First-principles data

Crystal, Symmetry, Functional, Remark, Result
Bi₂MnP₂I₂, R-3m, rev-vdW-DF2, another spin order may be lower, total magnetic moment 4.94 μB per formula unit
Ca2ZrTiSi2O10, P-1, HSE, -, total spin moment per formula unit 0.00 μB
Hg₂AgBS₄, Pmn2₁, r²SCAN, -, magnetic moment per formula unit 0.00 μB
GaCuCs₂Cl₆, Imm2, r2SCAN+rVV10, -, total spin moment 0.00 μB/formula unit
Mn2C, I41/amd, r²SCAN, -, net magnetic moment 0.00 μB per formula unit
SbCrO₃, R3c, r²SCAN, -, net moment 0.00 μB/formula unit
RuPt3, P4/mmm, r²SCAN, -, total magnetic moment 0.00 μB/formula unit
Al₄SiC₂, P3m1, r²SCAN, -, net magnetic moment 0.00 μB/formula unit
cubic CrKF₃, -, WC, -, magnetic moment 4.0 μB/formula unit
Ba5Sb4, Cmce, r2SCAN+rVV10, -, total spin moment 0.00 μB/formula unit
Li₄Cs₂O₃, I4/mmm, optB86b-vdW, -, magnetic moment 0.00 μB per formula unit
BaY2FeO6, R-3, rSCAN, another spin order may be lower, magnetic moment 4.0 μB/formula unit
Pt₃Cs₂S₄, Fmmm, r²SCAN, -, magnetic moment per formula unit 0.00 μB
FeB, Cmcm, GGA-PBEsol, -, total magnetic moment 1.32 μB/formula unit
Nb₁₂Sb₇Te₂₁, R3m, r2SCAN+rVV10, -, magnetic moment 0.00 μB/formula unit
Ir₂Os₅B₇, P-6m2, r²SCAN, -, total magnetic moment per formula unit 0.00 μB
ScCo2B2, I4/mmm, r²SCAN, -, total magnetic moment per formula unit 0.00 μB
rock-salt CsF, Fm-3m, r2SCAN+rVV10, -, total magnetic moment 0.00 μB per formula unit
InTi₃, Fm-3m, r²SCAN, -, total magnetic moment per formula unit 2.51 μB
FeBiF₆, R-3, r2SCAN+U, -, net moment 0.00 μB/formula unit
Sn₅BaCs₁₂I₁₂, P3m1, r²SCAN, -, net magnetic moment 0.00 μB/formula unit
AlBeCdAgS₄, I-4, r2SCAN+rVV10, -, total magnetic moment per formula unit 0.00 μB
GaIn₃Fe₂O₉, Cmcm, r2SCAN+U+rVV10, -, magnetic moment per formula unit 0.00 μB
KCu(HSeO3)2Br, P2/c, r2SCAN+U, -, magnetic moment 0.00 μB per formula unit
NdAl3C3, R3m, r2SCAN+rVV10, 4f moments left out, total magnetic moment 0.00 μB per formula unit
KLi3Br4, I-42m, r²SCAN, -, total magnetic moment per formula unit 0.00 μB
Fe₂O₅As, I4₁/amd, r2SCANh, -, total spin moment 0.00 μB per formula unit
GaRh₂Li, Fm-3m, GGA-PBEsol, -, total magnetic moment 0.00 μB per formula unit
CoFe₆Ge, P4/mmm, GGA-PBEsol, -, magnetic moment per formula unit 14.99 μB
Ta₂Ti₆C₇, Fm-3m, r²SCAN, -, total spin moment 0.00 μB per formula unit
LaY3P4, R-3m, r2SCAN+rVV10, -, total spin moment per formula unit 0.00 μB
Na3Pb2Cl7, Cm, r2SCAN+rVV10, -, total spin moment 0.00 μB/formula unit